SrLa₃Si₄ (space group Amm2) by DFT (PBEsol) → magnetic moment per atom 0.00 μB/atom